{"compound": "C24H20BCs", "space_group": "I-42m", "method": "HSE06", "electronic permittivity": 2.64, "refractive index": 1.63, "birefringence": 0.015, "reflectance below the gap": 0.057, "electronic polarisability [Å³ per formula unit]": 42.7}
{"compound": "CoNiGe", "space_group": "P63/mmc", "system": "(11-24) surface", "method": "r²SCAN", "work function [eV]": 4.68}
{"compound": "LaNiO3", "space_group": "I4/mcm", "method": "r2SCAN+U", "mean Bader charge (La) [e]": 2.17, "mean Bader charge (Ni) [e]": 1.45, "mean Bader charge (O) [e]": -1.21}
{"compound": "As₂CaRh", "space_group": "Cmcm, no. 63", "method": "r²SCAN", "unscreened plasma energy of free electrons [eV]": 4.14, "least unscreened plasma energy over polarisations [eV]": 2.08, "lowest plasmon [eV]": 16.92, "plasmonic quality −ε1/ε2 at 633 nm": 0.05, "sunlight absorbed by an opaque piece [%]": 44, "daylight through a 10 nm film [%]": 37}
{"compound": "O₁₃Sc₂Zr₅", "space_group": "R3, no. 146", "method": "r²SCAN", "formation energy [eV/atom]": -3.73}
{"compound": "Cd(H₂PO₄)₂·2H₂O", "space_group": "P2₁/c, no. 14", "method": "r2SCAN+rVV10", "hole density of states mass [m_e]": 13, "effective density of valence states at 300 K [per cm³]": 1.2e+21, "distance to the next valence band [eV]": 0.00}
{"compound": "PTi₃ (131)", "space_group": "Cmcm, no. 63", "method": "PBEsol", "work function [eV]": 3.71}
{"compound": "NaO₉Sr₂Ta₃", "space_group": "P3̄c1, no. 165", "method": "r²SCAN", "magnetic moment [μB/atom]": 0.00}
{"compound": "CuAu-ordered copper aluminum disulfide", "system": "S self-interstitial", "method": "r2SCAN with HSE06 band edges", "remark": "further charges may be stable", "zero phonon line (hole capture at charge -2) [eV]": 1.97}
{"compound": "VW2Se2S4", "space_group": "P3m1", "method": "r2SCAN+U+rVV10 and HSE06", "strongest infrared line [cm-1]": 343, "strongest infrared line's intensity [km/mol]": 17.1, "total infrared intensity [km/mol]": 31.1, "highest polar longitudinal frequency [cm-1]": 434}
{"compound": "Cd₂HgTe₃", "space_group": "Cmc2₁, no. 36", "system": "H interstitial defect", "method": "DD-RSH-CAM", "transition level above valence band (+1/-1) [eV]": 1.29, "transition level below conduction band (+1/-1) [eV]": 0.11}
{"compound": "Br₈Pb₂TlY", "space_group": "P2/m, no. 10", "method": "r2SCAN+rVV10", "field gradient Vzz (Tl) [×10²¹ V/m²]": 5.24, "field gradient's asymmetry (Tl)": 0.48, "field gradient Vzz (Pb) [×10²¹ V/m²]": -8.83, "field gradient's asymmetry (Pb)": 0.52, "field gradient Vzz (Y) [×10²¹ V/m²]": 1.74, "field gradient's asymmetry (Y)": 0.53}
{"compound": "FO₂Sb", "space_group": "P2₁/c, no. 14", "method": "HSE06", "calculated band gap [eV]": 3.22}
{"compound": "Au2CuSn", "space_group": "Fm-3m", "system": "at 6 GPa", "method": "rev-vdW-DF2", "density of states within about 0.2 eV of the Fermi level [states/eV per atom]": 0.270, "mean Fermi velocity [10⁵ m/s]": 9.054}
{"compound": "Hf₃N₆Nb₂Zr", "space_group": "P6̄m2, no. 187", "method": "HISS", "density of states within about 0.4 eV of the Fermi level [states/eV per atom]": 0.261}
{"compound": "Ti2MoCu", "space_group": "P4/mmm", "method": "PET-OMat-S (machine-learned potential)", "volume [Å³/atom]": 15.3}
{"compound": "KTaO3", "space_group": "Pm-3m", "system": "-1% biaxial strain in the (110) plane", "method": "PBEsol", "remark": "doubtful", "hole mass (harmonic mean over directions) [m_e]": 1.436}
{"compound": "Sc3Cd2In", "space_group": "P4/mmm", "system": "+1.2% biaxial strain in the (100) plane", "method": "BEEF-vdW", "volume [Å³/atom]": 22.8}
{"compound": "Bi₇CaO₂₄Ti₆", "space_group": "P1, no. 1", "method": "r²SCAN", "hole mass (at 9° from b) [m_e]": 2.8, "hole mass (at 9° from the normal to the bc plane) [m_e]": 8.4}
{"compound": "Rb6(AsF6)F6", "space_group": "R-3", "method": "r²SCAN", "field gradient Vzz (Rb) [×10²¹ V/m²]": 2.36, "field gradient's asymmetry (Rb)": 0.12, "quadrupole coupling size (Rb) [MHz]": 7.61, "highest NQR line (Rb) [MHz]": 3.82, "field gradient Vzz (As) [×10²¹ V/m²]": 0.20, "field gradient's asymmetry (As)": 0.00}
{"compound": "1T-platinum disulfide", "space_group": "P3̄m1, no. 164", "method": "LAK", "formation energy [eV/atom]": -0.43, "experiment": "formation enthalpy = -26.4 kcal/mol (298 K)"}
{"compound": "Mg₂O₄Pd", "space_group": "Cmmm, no. 65", "method": "r²SCAN", "rms displacement at 298 K (O, a) [Å]": 0.073, "rms displacement at 298 K (O, b) [Å]": 0.069, "rms displacement at 298 K (O, c) [Å]": 0.067}
{"compound": "cadmium cyanamide (CdCN₂)", "space_group": "I4̄2d, no. 122", "system": "+0.75% (100) biaxial strain", "method": "PBEsol", "lowest optical phonon at the zone centre (negative if imaginary) [cm⁻¹]": 29.93}
{"compound": "Bi₂PSbSr₆", "space_group": "P2₁/c, no. 14", "method": "r2SCAN+rVV10 shifted to the HSE06 gap", "refractive index at long wavelengths": 2.92, "electronic permittivity": 8.51, "refractive index at 589 nm": 3.75, "birefringence at long wavelengths": 0.076, "birefringence at 589 nm": 0.274, "onset of direct absorption at 1 per μm [eV]": 1.23}